DFT results

With hybrid DFT (HSE06), we obtain for Cs₂Ni(NO₃)₄ in P1̄ an electronic part of the relative permittivity (εel) of 2.30, a refractive index of 1.52, a Δn of 0.056, a reflectivity below the band gap of 0.042 and an αe of 21.9 Å³ per formula unit. With r2SCAN+U, we obtain for Bi2MgVO6 in P21/c an EFG tensor eigenvalue Vzz for Bi of -15.5 ×10²¹ V/m², a bismuth electric field gradient (EFG) asymmetry parameter of 0.36, a modulus of the bismuth nuclear quadrupole coupling e²Qq/h of 159 MHz, a highest-frequency Bi NQR line of 26.2 MHz, an EFG tensor eigenvalue Vzz for Mg of 1.39 ×10²¹ V/m² and a magnesium electric field gradient (EFG) asymmetry parameter of 0.42. Calculations on TbBiO3 in R-3 with hybrid DFT (HSE06) (remark: 4f levels left out) yield a calculated minimum direct band gap of 4.10 eV and a bandgap calculated with spin–orbit coupling (SOC) of 3.91 eV. Calculations on Al on Si's site in hydrogenated amorphous silicon, with 10% H (mean over sites, Fermi level at the valence band's top, against fcc Al and Si) with DFT (r2SCAN) (remark: the same calculation in HSE06 failed its lab check in oxides; a learned potential made the glass) yield a ΔEf (charge state 0) of 0.69 eV and a ΔEf (charge state -1) of 1.00 eV. With DFT (r2SCAN), we obtain for Ti3Si in Pmmn a calculated VBM–CBM gap of 0.00 eV. With DFT (r2SCAN), we obtain for Ni₂Pd₄Au₃In₃ in P3m1 a theoretical density of 12.61 g/cm^3, an average nearest-neighbour interatomic distance of 2.664 Å, a unit cell dimension a of 4.472 Å, a c-axis lattice parameter of 11.24 Å and an average distance from the Au site to its first coordination shell of 2.924 Å. With DFT (r2SCAN), we obtain for Mg4Ga2Bi in I-4m2 a DOS(EF) of 0.23 per eV per atom. With DFT (r2SCAN), we obtain for GaB₂₆As₂₇ in F4̄3m a magnetic moment of 0.00 μ_B/atom. Calculations on ScTe₂S in Cmcm with r2SCAN+D4 yield a ΔEf of -0.96 eV per atom. Calculations on conduction-band electrons in pyrite-type GeN₂ with HSE06 with spin–orbit coupling yield a thermopower S with 1e+18 carriers/cm³ at 900 K of -739 uV/K, a thermopower S with 1e+19 carriers/cm³ at 900 K of -541 uV/K, a thermopower S with 1e+20 carriers/cm³ at 900 K of -344 uV/K and a thermopower S with 1e+21 carriers/cm³ at 900 K of -163 uV/K. With PBEsol with spin–orbit coupling, we obtain for ScAu₂ in I4/mmm a room-temperature resistivity of 11.0 uOhm cm. With DFT (r2SCAN), we obtain for the C–Sc complex (C_O–Sc_Zr) in monoclinic zirconium dioxide a metastable (5+/4+) defect level above the top of the valence band of 2.46 eV, a metastable (2+/+) defect level above the top of the valence band of 2.30 eV, a metastable (+/0) defect level above the top of the valence band of 2.65 eV, a metastable (0/-) defect level above the top of the valence band of 2.69 eV, a metastable (-/2-) defect level above the top of the valence band of 2.58 eV and a metastable (2-/3-) defect level above the top of the valence band of 2.40 eV. Calculations on WPt₅ in P6̄2m (+2% axial strain in the [11̄00] direction) with EAM (force field) yield an energy difference ΔE with respect to the unstrained lattice of 2.580 meV per atom and a uniaxial stress (tension positive) of 2.461 GPa. With r2SCAN+rVV10, we obtain for Co(100) (Fm3̄m) on top of Bi₂SiO₅(100) (Cmc2₁) a shortest film–substrate distance of 1.99 Å. With r2SCAN+rVV10, we obtain for Cu₃(TeO₃)₂F₂ in C2/m a pressure coefficient of the band gap dE_g/dP of -27.3 meV/GPa, a calculated volumetric deformation potential of the energy gap of 1.04 eV, a calculated logarithmic volume derivative of the minimum direct bandgap of 0.68 eV, a logarithmic derivative of the magnetic moment with respect to volume of 0.12 and a bulk modulus under hydrostatic loading of 38.0 GPa. With DFT (r2SCAN), we obtain for CuAu-I-type MnPd a ΔEf of -0.55 eV per atom.